{"formula": "La₂TiO₅", "sg": "Pnma", "case": "hole transport", "xc": "r²SCAN+SOC", "highest power factor over relaxation time (300 K) [×10¹⁰ W/(m K² s)]": 14, "highest power factor over relaxation time (600 K) [×10¹⁰ W/(m K² s)]": 16, "highest power factor over relaxation time (900 K) [×10¹⁰ W/(m K² s)]": 16}
{"formula": "alpha-SnS", "case": "hole transport", "xc": "HSE06+SOC", "highest power factor over relaxation time (with a coefficient of at least 100 microvolt per K, 300 K) [×10¹⁰ W/(m K² s)]": 5.6}
{"formula": "ZnSiP", "sg": "C2/m", "case": "electron carriers", "xc": "r²SCAN+SOC", "remark": "The undoped crystal's own electrons and holes change the coefficient by 10 μV/K or more up to 10¹⁹ per cm³ at 300 K, up to 10¹⁹ at 600 K and up to 10²⁰ at 900 K, and the second set's often at heavier doping and lower temperature too. Those values hang on the overlap, and on giving electrons and holes the same relaxation time. r2SCAN can close a real gap. HSE06 gives these bands a gap of 0.37 eV", "highest power factor over relaxation time (with a coefficient of at least 100 microvolt per K, 300 K) [×10¹⁰ W/(m K² s)]": 3.0, "highest power factor over relaxation time (with a coefficient of at least 100 microvolt per K, 600 K) [×10¹⁰ W/(m K² s)]": 51}
{"formula": "Ba₃V₂Se₈", "sg": "R3̄m", "case": "electron carriers", "xc": "HSE06+SOC", "highest power factor over relaxation time (300 K) [×10¹⁰ W/(m K² s)]": 13, "highest power factor over relaxation time (600 K) [×10¹⁰ W/(m K² s)]": 15, "highest power factor over relaxation time (900 K) [×10¹⁰ W/(m K² s)]": 15}
{"formula": "SrAs₂O₆", "sg": "P6₃/mcm", "case": "electron carriers", "xc": "r²SCAN+SOC", "highest power factor over relaxation time (300 K) [×10¹⁰ W/(m K² s)]": 2.8, "highest power factor over relaxation time (600 K) [×10¹⁰ W/(m K² s)]": 7.9, "highest power factor over relaxation time (900 K) [×10¹⁰ W/(m K² s)]": 14}
{"formula": "SrGa₂Se₂S₂", "sg": "Cccm", "case": "electron carriers", "xc": "r²SCAN+SOC", "highest power factor over relaxation time (300 K) [×10¹⁰ W/(m K² s)]": 5.3, "highest power factor over relaxation time (600 K) [×10¹⁰ W/(m K² s)]": 17, "highest power factor over relaxation time (900 K) [×10¹⁰ W/(m K² s)]": 29}
{"formula": "SrTiO3", "sg": "P4mm", "case": "electrons", "xc": "HSE06+SOC", "highest power factor over relaxation time (300 K) [×10¹⁰ W/(m K² s)]": 20, "highest power factor over relaxation time (600 K) [×10¹⁰ W/(m K² s)]": 58, "highest power factor over relaxation time (900 K) [×10¹⁰ W/(m K² s)]": 97}
{"formula": "wurtzite CdS", "sg": "P63mc", "case": "electrons", "xc": "HSE06+SOC", "highest power factor over relaxation time (300 K) [×10¹⁰ W/(m K² s)]": 1.7, "highest power factor over relaxation time (600 K) [×10¹⁰ W/(m K² s)]": 4.6, "highest power factor over relaxation time (900 K) [×10¹⁰ W/(m K² s)]": 8.3}
{"formula": "Y₄Te₃Se₄", "sg": "C2/m", "case": "electron carriers", "xc": "HSE06+SOC", "highest power factor over relaxation time (300 K) [×10¹⁰ W/(m K² s)]": 29, "highest power factor over relaxation time (600 K) [×10¹⁰ W/(m K² s)]": 53, "highest power factor over relaxation time (900 K) [×10¹⁰ W/(m K² s)]": 63}
{"formula": "AgAlTe2", "sg": "I-42d", "case": "holes", "xc": "HSE06+SOC", "highest power factor over relaxation time (with a coefficient of at least 100 microvolt per K, 300 K) [×10¹⁰ W/(m K² s)]": 5.4}
{"formula": "TiFeCoGa", "sg": "F4̄3m", "case": "electron carriers", "xc": "HSE06+SOC", "highest power factor over relaxation time (300 K) [×10¹⁰ W/(m K² s)]": 37, "highest power factor over relaxation time (600 K) [×10¹⁰ W/(m K² s)]": 79, "highest power factor over relaxation time (900 K) [×10¹⁰ W/(m K² s)]": 100}
{"formula": "Zn4(P2S6)3", "sg": "C2/m", "case": "electrons", "xc": "r²SCAN+SOC", "highest power factor over relaxation time (300 K) [×10¹⁰ W/(m K² s)]": 6.5, "highest power factor over relaxation time (600 K) [×10¹⁰ W/(m K² s)]": 6.6, "highest power factor over relaxation time (900 K) [×10¹⁰ W/(m K² s)]": 5.5}
{"formula": "ErBi2O4Cl", "sg": "P4/mmm", "case": "electrons", "xc": "r²SCAN+SOC", "highest power factor over relaxation time (300 K) [×10¹⁰ W/(m K² s)]": 2.4, "highest power factor over relaxation time (600 K) [×10¹⁰ W/(m K² s)]": 6.5, "highest power factor over relaxation time (900 K) [×10¹⁰ W/(m K² s)]": 12}
{"formula": "Pd3TlH", "sg": "Pm-3m", "case": "holes", "xc": "r²SCAN+SOC", "remark": "The undoped crystal's own electrons and holes change the coefficient by 10 μV/K or more up to 10²¹ per cm³ at 300 K, up to 10²¹ at 600 K and up to 10²¹ at 900 K, and the second set's often at heavier doping and lower temperature too. Those values hang on the overlap, and on giving electrons and holes the same relaxation time. r2SCAN can close a real gap. HSE06 gives these bands no gap", "highest power factor over relaxation time (300 K) [×10¹⁰ W/(m K² s)]": 1.2, "highest power factor over relaxation time (600 K) [×10¹⁰ W/(m K² s)]": 4.5, "highest power factor over relaxation time (900 K) [×10¹⁰ W/(m K² s)]": 8.7}
{"formula": "WO3", "sg": "P4/nmm", "case": "holes", "xc": "r²SCAN+SOC", "remark": "The undoped crystal's own electrons and holes change the coefficient by 10 μV/K or more up to 10¹⁸ per cm³ at 600 K and up to 10¹⁹ at 900 K, and the second set's often at heavier doping and lower temperature too. Those values, of which some even have their sign reversed, hang on the gap, and on giving electrons and holes the same relaxation time. r2SCAN usually makes a gap too narrow. HSE06 gives these bands a gap of 1.70 eV", "highest power factor over relaxation time (300 K) [×10¹⁰ W/(m K² s)]": 15, "highest power factor over relaxation time (600 K) [×10¹⁰ W/(m K² s)]": 30, "highest power factor over relaxation time (900 K) [×10¹⁰ W/(m K² s)]": 48}
{"formula": "Cu₂GaAlS₄", "sg": "I4̄2m", "case": "hole transport", "xc": "r²SCAN+SOC", "highest power factor over relaxation time (with a coefficient of at least 100 microvolt per K, 300 K) [×10¹⁰ W/(m K² s)]": 10}
{"formula": "B", "sg": "Pnnm", "case": "electrons", "xc": "HSE06+SOC", "highest power factor over relaxation time (300 K) [×10¹⁰ W/(m K² s)]": 19, "highest power factor over relaxation time (600 K) [×10¹⁰ W/(m K² s)]": 47, "highest power factor over relaxation time (900 K) [×10¹⁰ W/(m K² s)]": 72}
{"formula": "In2GeS4", "sg": "Pnma", "case": "electrons", "xc": "HSE06+SOC", "highest power factor over relaxation time (with a coefficient of at least 100 microvolt per K, 600 K) [×10¹⁰ W/(m K² s)]": 6.1, "highest power factor over relaxation time (with a coefficient of at least 100 microvolt per K, 900 K) [×10¹⁰ W/(m K² s)]": 12}
{"formula": "CuHg₂BS₄", "sg": "I4̄", "case": "hole transport", "xc": "HSE06+SOC", "highest power factor over relaxation time (with a coefficient of at least 100 microvolt per K, 300 K) [×10¹⁰ W/(m K² s)]": 26}
{"formula": "SrIn", "sg": "Fdd2", "case": "hole transport", "xc": "HSE06+SOC", "highest power factor over relaxation time (300 K) [×10¹⁰ W/(m K² s)]": 7.5, "highest power factor over relaxation time (600 K) [×10¹⁰ W/(m K² s)]": 13, "highest power factor over relaxation time (900 K) [×10¹⁰ W/(m K² s)]": 8.1}
{"formula": "CaCN2", "sg": "R-3m", "case": "holes", "xc": "r²SCAN+SOC", "highest power factor over relaxation time (300 K) [×10¹⁰ W/(m K² s)]": 11, "highest power factor over relaxation time (600 K) [×10¹⁰ W/(m K² s)]": 30, "highest power factor over relaxation time (900 K) [×10¹⁰ W/(m K² s)]": 52}
{"formula": "Li4TaNb3O12", "sg": "R3", "case": "holes", "xc": "r²SCAN+SOC", "highest power factor over relaxation time (300 K) [×10¹⁰ W/(m K² s)]": 18, "highest power factor over relaxation time (600 K) [×10¹⁰ W/(m K² s)]": 26, "highest power factor over relaxation time (900 K) [×10¹⁰ W/(m K² s)]": 28}
{"formula": "BiScS₃", "sg": "R3c", "case": "electron carriers", "xc": "r²SCAN+SOC", "remark": "The undoped crystal's own electrons and holes change the coefficient by 10 μV/K or more up to 10¹⁸ per cm³ at 900 K, and the second set's often at heavier doping and lower temperature too. Those values hang on the gap, and on giving electrons and holes the same relaxation time. r2SCAN usually makes a gap too narrow. HSE06 gives these bands a gap of 1.61 eV", "highest power factor over relaxation time (with a coefficient of at least 100 microvolt per K, 300 K) [×10¹⁰ W/(m K² s)]": 5.1}
{"formula": "SrSnSe₂", "sg": "Cm", "case": "hole transport", "xc": "r²SCAN+SOC", "remark": "The undoped crystal's own electrons and holes change the coefficient by 10 μV/K or more up to 10¹⁸ per cm³ at 600 K and up to 10¹⁹ at 900 K, and the second set's often at heavier doping and lower temperature too. Those values hang on the gap, and on giving electrons and holes the same relaxation time. r2SCAN usually makes a gap too narrow. HSE06 gives these bands a gap of 0.62 eV", "highest power factor over relaxation time (with a coefficient of at least 100 microvolt per K, 300 K) [×10¹⁰ W/(m K² s)]": 3.1, "highest power factor over relaxation time (with a coefficient of at least 100 microvolt per K, 600 K) [×10¹⁰ W/(m K² s)]": 23}